Simulation summary

Compound; Symmetry; Theory; Result
Al2Cs2Sb2O7; No. 164; r²SCAN; "cell volume 254.4 Å³; number of formula units Z 1"
H4PF; No. 215; SevenNet-0+D3(BJ) (machine-learned potential); "cell volume V 59.00 Å³; number of atoms in the cell 6; volume per atom 9.833 Å³"
AlInO3; No. 194; HSE; "volume of the unit cell 108.2 Å³; number of atoms in the cell 10"
SnGe5S6; No. 10; GGA-PBEsol; "unit cell volume 237.4 Å³; number of atoms in the cell 12"